First-principles data

Task: estimate the r2SCAN meta-GGA result for tetragonal Ir19Al17Si25 (space group I-4m2).
Answer: cell volume (Z = 2) 1841 Å³

Task: estimate the HSE06 hybrid DFT result for cubic BaSi2.
Answer: volume of the unit cell (12 atoms) 302.3 Å³ and volume per atom 25.19 Å³

Q: What does r2SCAN meta-GGA give for tetragonal W5Al8 (space group I4/m)?
A: The cell volume (Z = 2) is 398.8 Å³.

Q: What does r2SCAN meta-GGA give for orthorhombic Pd4InSi (space group Pnma)?
A: The volume of the conventional unit cell is 376.3 Å³ and the number of atoms in the cell is 24.

Q: What does r2SCAN meta-GGA give for InSb (space group Pmmn) (remark: doubtful)?
A: The unit cell volume is 112.8 Å³ and the number of atoms in the cell is 4.

Task: estimate the r2SCAN meta-GGA result for TaMo (space group Pm-3m).
Answer: volume of the unit cell (Z = 1) 33.36 Å³

Task: estimate the r2SCAN meta-GGA result for tetragonal NiPtSi (space group P4/nmm).
Answer: volume of the conventional unit cell 75.84 Å³ and number of formula units Z 2

Q: What does r2SCAN+rVV10 give for Pb2BiNbO6 (space group Pmm2)?
A: The unit-cell volume (10 atoms) is 165.7 Å³ and the volume per atom is 16.57 Å³.

Q: What does PBE+D3(BJ) give for rhombohedral HgCd3Zn3Se7 (space group R3m)?
A: The cell volume (hexagonal axes) is 1100 Å³ and the number of atoms in the cell is 42.

Q: What does MACE-MPA-0 (machine-learned potential) give for monoclinic CuP2 (space group P21/c)?
A: The conventional cell volume (Z = 4) is 194.5 Å³.

Q: What does r2SCAN meta-GGA give for cubic Ca4Ni (space group Pm-3m)?
A: The volume of the conventional unit cell (Z = 1) is 173.4 Å³ and the volume per atom is 34.68 Å³.

Q: What does PBE+D3(BJ) give for hexagonal B2NP (space group P-6m2)?
A: The unit-cell volume (Z = 1) is 48.48 Å³.